Compound	Functional	Result
BaZrO3 (100) covered by FeCo (110)	r²SCAN+rVV10	shortest interatomic distance across the interface 1.95 Å; interface dipole barrier 1.75 eV
cubic HfO2 (111) covered by MoB2 (01-12)	r²SCAN+rVV10	shortest interatomic distance across the interface 1.48 Å; interface dipole barrier -0.15 eV
ZrSiS (001) covered by NbP (001)	r²SCAN+rVV10	shortest interatomic distance across the interface 2.41 Å
P63/mmc NiSb(10-10) on Pm-3m LaAlO3(110)	r²SCAN+rVV10	shortest interatomic distance across the interface 2.52 Å; interface dipole barrier 0.226 eV
CuInS2 (101) covered by SiO2 (110) (I-42d)	r²SCAN+rVV10	shortest interatomic distance across the interface 2.01 Å
P-31m Ta2N(0001) on R3m InSe(0001)	r²SCAN+rVV10	shortest interatomic distance across the interface 2.53 Å; interface dipole barrier -0.28 eV
In2O3 (100) covered by Bi2Ir2O7 (100)	r²SCAN+rVV10	shortest interatomic distance across the interface 2.04 Å
PbSe (100) covered by W5Si3 (100)	r²SCAN+rVV10	shortest interatomic distance across the interface 2.51 Å
P-3m1 Sb2Te(0001) on I4/mmm La2O2Te(102)	r²SCAN+rVV10	shortest interatomic distance across the interface 3.51 Å; interface dipole barrier 0.95 eV
Si2N2O (010) covered by Sr2Nb5O9 (001)	r²SCAN+rVV10	shortest interatomic distance across the interface 1.64 Å; interface dipole barrier -2.06 eV
cubic C (110) covered by CdGeAs2 (101)	r²SCAN+rVV10	shortest interatomic distance across the interface 2.03 Å
C2/m TaSb2(20-1) on Fm-3m MgO(100)	r²SCAN+rVV10	shortest interatomic distance across the interface 3.21 Å; interface dipole barrier 0.513 eV
CaF2 (110) covered by LuIr2 (110)	r²SCAN+rVV10	shortest interatomic distance across the interface 2.22 Å; interface dipole barrier 2.31 eV
Cmcm LaRh(010) on F-43m ErAuSn(110)	r²SCAN+rVV10	shortest interatomic distance across the interface 2.84 Å; interface dipole barrier -1.31 eV
Mg2Si (111) covered by Ag (111)	r²SCAN+rVV10	shortest interatomic distance across the interface 2.58 Å; interface dipole barrier 1.45 eV
BaAgP (10-10) covered by NbAs2 (10-1)	r²SCAN+rVV10	shortest interatomic distance across the interface 2.43 Å; interface dipole barrier 1.31 eV
ZrGeO4 (001) covered by Fe2B (001)	r²SCAN+rVV10	shortest interatomic distance across the interface 1.91 Å; interface dipole barrier 0.18 eV
P-6m2 ZrTe(10-11) on I4/mcm Ba3SiO5(112)	r²SCAN+rVV10	shortest interatomic distance across the interface 2.05 Å; interface dipole barrier 1.89 eV
Ag3PSe4 (010) covered by Nb (110)	r²SCAN+rVV10	shortest interatomic distance across the interface 2.50 Å; interface dipole barrier -0.537 eV
Bi2O2Se (103) covered by ScGe2 (021)	r²SCAN+rVV10	shortest interatomic distance across the interface 1.93 Å
WS2 (0001) covered by Ta4AlC3 (0001)	r²SCAN+rVV10	shortest interatomic distance across the interface 2.51 Å; interface dipole barrier 0.46 eV
Cu2CdSiTe4 (103) covered by ZrH2 (101)	r²SCAN+rVV10	shortest interatomic distance across the interface 2.09 Å; interface dipole barrier -0.359 eV
AgAlS2 (101) covered by CuAu3 (110)	r²SCAN+rVV10	shortest interatomic distance across the interface 2.22 Å; interface dipole barrier -0.34 eV
Bi2Te3 (0001) covered by ZrW2 (100)	r²SCAN+rVV10	shortest interatomic distance across the interface 2.71 Å; interface dipole barrier -0.818 eV
P4/mmm FePt(101) on C2/c Nb2O5(100)	r²SCAN+rVV10	shortest interatomic distance across the interface 1.91 Å; interface dipole barrier -0.324 eV
SrS (100) covered by YPt3 (111)	r²SCAN+rVV10	shortest interatomic distance across the interface 2.48 Å; interface dipole barrier 1.75 eV
P63/mmc TaS2(0001) on R-3m LaCuO2(01-12)	r²SCAN+rVV10	shortest interatomic distance across the interface 3.00 Å; interface dipole barrier 1.66 eV
Fm-3m LaMg3(110) on P-4m2 HgCdTe2(112) [zincblende (110)]	r²SCAN+rVV10	shortest interatomic distance across the interface 2.80 Å; interface dipole barrier -0.61 eV